First-principles data

With r2SCAN+rVV10 shifted to the HSE06 gap, we obtain for hexagonal MoTeSe (space group P63mc) a computed onset above band gap of 0.48 eV, an onset of direct absorption at 10 per μm of 1.77 eV, a direct absorption at 589 nm of 23 per μm and an efficiency of an ideal solar cell 0.5 μm thick by direct absorption of 18.9 %. With r2SCAN shifted to the HSE06 gap, we obtain for hexagonal BaGaAsO (space group P63mc) a computed onset above band gap of 0.04 eV, an onset of direct absorption at 10 per μm of 1.86 eV, a direct absorption at 589 nm of 13 per μm and an efficiency of an ideal solar cell 0.5 μm thick by direct absorption of 27.7 %. With r2SCAN shifted to the HSE06 gap, we obtain for Y2AgNpO8 (space group C2/m) a computed onset above band gap of 0.55 eV, an onset of direct absorption at 10 per μm of 3.23 eV, a direct absorption at 589 nm of 0.00 per μm and an efficiency of an ideal solar cell 0.5 μm thick by direct absorption of 7.1 %. Calculations on monoclinic Rb3TlPa2Se6 (space group C2/m) with r2SCAN+rVV10 shifted to the HSE06 gap yield a computed onset above band gap of 0.28 eV, an onset of direct absorption at 10 per μm of 4.04 eV, a direct absorption at 589 nm of 0.00 per μm and an efficiency of an ideal solar cell 0.5 μm thick by direct absorption of 12.3 %. Calculations on monoclinic InNbCl6 (space group C2/m) with r2SCAN+rVV10 shifted to the HSE06 gap yield a computed onset above band gap of 0.00 eV, an onset of direct absorption at 10 per μm of 2.70 eV, a direct absorption at 589 nm of 0.00 per μm and an efficiency of an ideal solar cell 0.5 μm thick by direct absorption of 13.5 %. With r2SCAN shifted to the HSE06 gap, we obtain for monoclinic KNiScS3 (space group P21/m) a computed onset above band gap of 0.06 eV, an onset of direct absorption at 10 per μm of 1.45 eV and an efficiency of an ideal solar cell 0.5 μm thick by direct absorption of 31.0 %. With r2SCAN shifted to the HSE06 gap, we obtain for Li2TaNbRu2Si2 (space group P-4m2) a computed onset above band gap of 1.23 eV, an onset of direct absorption at 10 per μm of 2.16 eV, a direct absorption at 589 nm of 0.30 per μm and an efficiency of an ideal solar cell 0.5 μm thick by direct absorption of 6.3 %. With r2SCAN+rVV10 shifted to the HSE06 gap, we obtain for monoclinic Hg(SeH)Br (space group Cm) a computed onset above band gap of 0.06 eV, an onset of direct absorption at 10 per μm of 2.68 eV, a direct absorption at 589 nm of 0.00 per μm and an efficiency of an ideal solar cell 0.5 μm thick by direct absorption of 18.4 %.